| Compound | Space group | Theory | Highest polar longitudinal frequency [cm-1] |
|---|---|---|---|
| TlI3 | Pnma | r²SCAN and r²SCAN+rVV10 | 163 |
| BiTaF8 | P21/m, No. 11 | r²SCAN and r²SCAN+rVV10 | 727 |
| artroeite (PbAl(OH)2F3) | - | r²SCAN and r²SCAN+rVV10 | 3565 |
| Ba2Si3O8 | P21/c | r²SCAN | 1162 |
| TlBF4 | Pnma | r²SCAN | 1152 |
| KNaTiO3 | C2/c, No. 15 | r²SCAN | 866 |
| calcium erbium sulfide (CaEr2S4) | Pnma, No. 62 | r²SCAN | 341 |
| MgHg3S4 | P-43m | r²SCAN and r²SCAN+rVV10 | 357 |
| SeF | P1 | r²SCAN and r²SCAN+rVV10 | 687 |
| Rb2Ba3Cu2Sb2S10 | C2/m | r²SCAN and r²SCAN+rVV10 | 414 |
| Sr4NF5 | Immm, No. 71 | r²SCAN | 473 |
| CaZrSi2O7 | C2, No. 5 | r²SCAN | 1103 |